| Formula | Space group | Case | Functional | Result |
|---|---|---|---|---|
| ordered ZnTe0.75Se0.25 | #160 | - | r²SCAN | r2SCAN Boltzmann-transport lattice thermal conductivity κl along the best-conducting direction at 300 K 10.22 W/m-K |
| PdGeO4 | P2/m | temperature: 300 | r²SCAN | r2SCAN Boltzmann-transport lattice thermal conductivity κl along the best-conducting direction at 300 K 46.72 W/m-K; κL (avg., isotopically pure, 300 K, r2SCAN-BTE) 35.46 W/m-K; proportion of heat-carrying phonon scattering due to four-phonon interactions in an r2SCAN BTE calculation at 300 K 7.9 %; phonon mean-free-path at a normalised accumulated thermal conductivity of 0.5 at 300 K (Peierls–Boltzmann equation, r²SCAN) 59.1 nm; BTE-calculated LTC along the a axis at 300 K using r2SCAN 25.81 W/m-K; b-axis κl at T = 300 K obtained by solving the BTE with the r²SCAN functional 46.72 W/m-K |
| AlMgO4Rh | #74 | temperature: 300, grain: 20 | r²SCAN | r2SCAN Boltzmann-transport lattice thermal conductivity κl along the best-conducting direction at 300 K 69.57 W/m-K; κL (avg., isotopically pure, 300 K, r2SCAN-BTE) 55.88 W/m-K; proportion of heat-carrying phonon scattering due to four-phonon interactions in an r2SCAN BTE calculation at 300 K 2.6 %; phonon mean-free-path at a normalised accumulated thermal conductivity of 0.5 at 300 K (Peierls–Boltzmann equation, r²SCAN) 140.1 nm; BTE-calculated LTC along the a axis at 300 K using r2SCAN 51.71 W/m-K; b-axis κl at T = 300 K obtained by solving the BTE with the r²SCAN functional 69.57 W/m-K |
| Cu4TiSe4 | R3m | temperature: 300 | r²SCAN | r2SCAN Boltzmann-transport lattice thermal conductivity κl along the best-conducting direction at 300 K 2.16 W/m-K; κL (avg., isotopically pure, 300 K, r2SCAN-BTE) 1.99 W/m-K; proportion of heat-carrying phonon scattering due to four-phonon interactions in an r2SCAN BTE calculation at 300 K 13.3 %; phonon mean-free-path at a normalised accumulated thermal conductivity of 0.5 at 300 K (Peierls–Boltzmann equation, r²SCAN) 72.8 nm; BTE-calculated LTC along the a axis at 300 K using r2SCAN 2.16 W/m-K; b-axis κl at T = 300 K obtained by solving the BTE with the r²SCAN functional 2.16 W/m-K |
| ordered Ga0.5Al0.5Te | #160 | temperature: 300 | r2SCAN+rVV10 | r2SCAN Boltzmann-transport lattice thermal conductivity κl along the best-conducting direction at 300 K 18.57 W/m-K; κL (avg., isotopically pure, 300 K, r2SCAN-BTE) 13.60 W/m-K; proportion of heat-carrying phonon scattering due to four-phonon interactions in an r2SCAN BTE calculation at 300 K 11.1 %; phonon mean-free-path at a normalised accumulated thermal conductivity of 0.5 at 300 K (Peierls–Boltzmann equation, r²SCAN) 99.7 nm; BTE-calculated LTC along the a axis at 300 K using r2SCAN 18.57 W/m-K; b-axis κl at T = 300 K obtained by solving the BTE with the r²SCAN functional 18.57 W/m-K |
| GaNO2Zn2 | #36 | - | r²SCAN | r2SCAN Boltzmann-transport lattice thermal conductivity κl along the best-conducting direction at 300 K 40.20 W/m-K |
| BO4Ta | #141 | temperature: 300, grain: 1000 | r²SCAN | r2SCAN Boltzmann-transport lattice thermal conductivity κl along the best-conducting direction at 300 K 52.05 W/m-K; κL (avg., isotopically pure, 300 K, r2SCAN-BTE) 46.27 W/m-K; proportion of heat-carrying phonon scattering due to four-phonon interactions in an r2SCAN BTE calculation at 300 K 2.3 %; phonon mean-free-path at a normalised accumulated thermal conductivity of 0.5 at 300 K (Peierls–Boltzmann equation, r²SCAN) 185.7 nm; BTE-calculated LTC along the a axis at 300 K using r2SCAN 43.13 W/m-K; b-axis κl at T = 300 K obtained by solving the BTE with the r²SCAN functional 43.13 W/m-K |
| alpha-N4Si3 | - | - | r²SCAN | r2SCAN Boltzmann-transport lattice thermal conductivity κl along the best-conducting direction at 300 K 183.27 W/m-K |
| In2SiTe | I-42d | temperature: 300 | r2SCAN+rVV10 | r2SCAN Boltzmann-transport lattice thermal conductivity κl along the best-conducting direction at 300 K 6.50 W/m-K; κL (avg., isotopically pure, 300 K, r2SCAN-BTE) 6.24 W/m-K; proportion of heat-carrying phonon scattering due to four-phonon interactions in an r2SCAN BTE calculation at 300 K 18.4 %; phonon mean-free-path at a normalised accumulated thermal conductivity of 0.5 at 300 K (Peierls–Boltzmann equation, r²SCAN) 95.8 nm; BTE-calculated LTC along the a axis at 300 K using r2SCAN 6.50 W/m-K; b-axis κl at T = 300 K obtained by solving the BTE with the r²SCAN functional 6.50 W/m-K |
| Mg3ZnS4 | P-43m | - | r²SCAN | r2SCAN Boltzmann-transport lattice thermal conductivity κl along the best-conducting direction at 300 K 17.71 W/m-K |
| BeB2O4 | R-3 | temperature: 300 | r²SCAN | r2SCAN Boltzmann-transport lattice thermal conductivity κl along the best-conducting direction at 300 K 129.03 W/m-K; κL (avg., isotopically pure, 300 K, r2SCAN-BTE) 98.94 W/m-K; proportion of heat-carrying phonon scattering due to four-phonon interactions in an r2SCAN BTE calculation at 300 K 1.8 %; phonon mean-free-path at a normalised accumulated thermal conductivity of 0.5 at 300 K (Peierls–Boltzmann equation, r²SCAN) 310.3 nm; BTE-calculated LTC along the a axis at 300 K using r2SCAN 81.20 W/m-K; b-axis κl at T = 300 K obtained by solving the BTE with the r²SCAN functional 81.20 W/m-K |
| normal spinel Mg2SnO4 | Fd-3m | temperature: 300 | r²SCAN | r2SCAN Boltzmann-transport lattice thermal conductivity κl along the best-conducting direction at 300 K 28.17 W/m-K; κL (avg., isotopically pure, 300 K, r2SCAN-BTE) 29.44 W/m-K; proportion of heat-carrying phonon scattering due to four-phonon interactions in an r2SCAN BTE calculation at 300 K 3.0 %; phonon mean-free-path at a normalised accumulated thermal conductivity of 0.5 at 300 K (Peierls–Boltzmann equation, r²SCAN) 139.7 nm; BTE-calculated LTC along the a axis at 300 K using r2SCAN 28.17 W/m-K; b-axis κl at T = 300 K obtained by solving the BTE with the r²SCAN functional 28.17 W/m-K |
| AgAl2CuTe4 | #121 | temperature: 300 | r²SCAN | r2SCAN Boltzmann-transport lattice thermal conductivity κl along the best-conducting direction at 300 K 4.16 W/m-K; κL (avg., isotopically pure, 300 K, r2SCAN-BTE) 3.82 W/m-K; proportion of heat-carrying phonon scattering due to four-phonon interactions in an r2SCAN BTE calculation at 300 K 20.0 %; phonon mean-free-path at a normalised accumulated thermal conductivity of 0.5 at 300 K (Peierls–Boltzmann equation, r²SCAN) 74.0 nm; BTE-calculated LTC along the a axis at 300 K using r2SCAN 4.16 W/m-K; b-axis κl at T = 300 K obtained by solving the BTE with the r²SCAN functional 4.16 W/m-K |